Calculated properties

Crystal & Space group & Functional & Density of electronic states g(E) within roughly 0.2 eV on either side of the Fermi level [states/eV per atom] \\
\hline
magnesium tin mercury telluride (Mg$_{2}$SnHg$_{2}$Te$_{5}$) & R3m & r²SCAN & 0.170 \\